Computed values

1. VRh3 (space group Pm-3m), (100) surface, ending in VRh over 2 Rh and, on the other side, ending in 2 Rh over VRh: DFT-r2SCAN avg. surface energy γ_s 2.83 J m-2, tensile surface stress averaged over both faces and all in-plane directions 2.0 N/m
2. HfZrN2 (space group P63/mmc), (10-11) surface, ending in Zr over N and Hf and, on the other side, ending in N over Hf: DFT-r2SCAN avg. surface energy γ_s 2.25 J m-2, tensile surface stress averaged over both faces and all in-plane directions 2.5 N/m
3. (001)-oriented intermetallic Ba₂MgGa₃Al₄ surface (space group #115), terminated by half a layer of Ba over Ga and, on the other side, terminated by half a layer of Ba over Al: DFT-r2SCAN avg. surface energy γ_s 0.96 J m-2, tensile surface stress averaged over both faces and all in-plane directions 1.1 N/m
4. (101̄1)-oriented intermetallic LaPt₅ surface (space group #191), terminated by Pt over Pt and LaPt₂ and, on the other side, terminated by Pt over LaPt₂: DFT-r2SCAN avg. surface energy γ_s 1.84 J m-2, tensile surface stress averaged over both faces and all in-plane directions 1.9 N/m
5. niobium iron germanide NbFeGe (space group #38), (011) facet, terminated by NbFeGe over Fe and, on the other side, terminated by Fe over Ge: DFT-r2SCAN avg. surface energy γ_s 2.16 J m-2, tensile surface stress averaged over both faces and all in-plane directions 2.7 N/m
6. (101)-oriented intermetallic Ru₂Zn₃Sn₂ surface (space group #62), terminated by Sn over Ru and 2 Zn and, on the other side, terminated by Zn over Zn and Zn: DFT-r2SCAN avg. surface energy γ_s 1.50 J m-2, tensile surface stress averaged over both faces and all in-plane directions 1.0 N/m
7. (101̄0)-oriented Sc₇BCl₁₂ surface (space group #146), terminated by Cl over Cl, Cl, Sc (out of ScCl), Cl, Sc, Cl, ScCl and ScB and, on the other side, terminated by Cl over Cl, Cl (out of ScCl), Sc, Cl, Sc, Cl, ScCl and ScB: DFT-r2SCAN avg. surface energy γ_s 0.23 J m-2, tensile surface stress averaged over both faces and all in-plane directions 0.0 N/m
8. Y3Rh3Ga8 (space group Immm), (011) surface, ending in Ga over Rh and, on the other side, ending in Ga over Y: DFT-r2SCAN avg. surface energy γ_s 1.38 J m-2, tensile surface stress averaged over both faces and all in-plane directions 0.9 N/m
9. Os2Al3 (space group I4/mmm), (101) surface, ending in Al over Al and Os and, on the other side, ending in Al over Os: DFT-r2SCAN avg. surface energy γ_s 2.85 J m-2, tensile surface stress averaged over both faces and all in-plane directions 2.4 N/m
10. (001)-oriented intermetallic Mn₃CoAl₄ surface (space group #123), terminated by Al over Co and, on the other side, terminated by Mn over Al, Mn and Al: DFT-r2SCAN avg. surface energy γ_s 1.91 J m-2, tensile surface stress averaged over both faces and all in-plane directions -0.2 N/m
11. ErMgPd (space group P-62m), (0001) surface, ending in Er3Pd over Mg3Pd2 and, on the other side, ending in Mg3Pd2 over Er3Pd: DFT-r2SCAN avg. surface energy γ_s 1.15 J m-2, tensile surface stress averaged over both faces and all in-plane directions 0.6 N/m
12. (101)-oriented Ag₂AuSiS₄ surface (space group #121), terminated by half a layer of Au over S: DFT-r2SCAN avg. surface energy γ_s 0.22 J m-2, tensile surface stress averaged over both faces and all in-plane directions -0.1 N/m
13. ScAgGe (space group P-62m), (10-10) surface, ending in Ag over Ge and, on the other side, ending in ScAgGe over Ag: DFT-r2SCAN avg. surface energy γ_s 1.47 J m-2, tensile surface stress averaged over both faces and all in-plane directions 1.1 N/m
14. (101)-oriented intermetallic La₂Bi surface (space group #139), terminated by Bi over La and, on the other side, terminated by La over La and La: r2SCAN+rVV10 avg. surface energy γ_s 1.01 J m-2, tensile surface stress averaged over both faces and all in-plane directions 1.2 N/m
15. (001)-oriented Cd₃Te₂Se surface (space group #9), terminated by 2 Cd over Te₂Se and, on the other side, terminated by Cd over Te₂Se: r2SCAN+rVV10 avg. surface energy γ_s 0.61 J m-2, tensile surface stress averaged over both faces and all in-plane directions 0.5 N/m
16. (100)-oriented CsOH·3H₂O surface (space group #14), terminated by 2 H over 2 O and, on the other side, terminated by Cs over O: r2SCAN+rVV10 avg. surface energy γ_s 0.31 J m-2, tensile surface stress averaged over both faces and all in-plane directions 0.2 N/m